First-principles data

According to r2SCAN, against HSE06's band edges, a N substitutional on O in AlCu$_2$GaO$_4$ (#60) has a defect's acceptor level, above the valence-band top of 0.65 eV, a defect's deepest level, from the nearer band edge of 0.65 eV, a peak energy of the acceptor's emission of 2.16 eV and a defect's classical barrier to capture of 5.96 eV. At the r2SCAN+rVV10, against HSE06's band edges level, a Ni substitutional on In in As$_4$CdIn$_2$Si (#121) shows a defect's acceptor level, above the valence-band top of 0.50 eV and a defect's deepest level, from the nearer band edge of 0.48 eV. According to r2SCAN, against HSE06's band edges, interstitial O in Cu2CdSnSeS3 (Cm) has a defect's acceptor level, above the valence-band top of 0.64 eV and a defect's deepest level, from the nearer band edge of 0.33 eV. According to r2SCAN, against HSE06's band edges, N at an interstitial site in Ag$_2$CuPS$_4$ (#82) has a defect's acceptor level, above the valence-band top of 1.40 eV and a defect's deepest level, from the nearer band edge of 0.93 eV. According to r2SCAN, against HSE06's band edges, a K substitutional on Ga in zinc-blende gallium monoarsenide has a defect's acceptor level, above the valence-band top of 0.54 eV and a defect's deepest level, from the nearer band edge of 0.58 eV.